DFT results

a thermal average over PBEsol's bands (fitted to HSE06's) run on LiScO2 (space group R-3m), carriers: electrons finished: electrons' conductivity mass on HSE06's bands = 0.980 mₑ